DFT results

[DFT (r2SCAN)] (110)-oriented HfRh3B surface (space group Pm-3m, no. 221): surface formation energy = 2.35 J m⁻²
[DFT (r2SCAN)] (100)-oriented orthorhombic calcium zirconium trioxide surface, outermost layer 2 O, subsurface CaO: surface formation energy = 1.40 J m⁻²
[DFT (r2SCAN)] (001)-oriented Ga7AlO12 surface (space group P-1, no. 2), outermost layer O, subsurface 2 Ga, O and O: surface formation energy = 1.66 J m⁻²
[DFT (r2SCAN)] (001)-oriented Ba5LaO6 surface (space group C2/m, no. 12), outermost layer a half layer of Ba, subsurface 3 O: surface formation energy = 0.53 J m⁻²